DFT results

Compound	Symmetry	Functional	ε′(633 nm)	ε″(633 nm)
Ta4Ru5Zn	P4/mmm, no. 123	DFT (r2SCAN)	16	23
Ti4CrCo3	P4/mmm, no. 123	DFT (r2SCAN)	15	21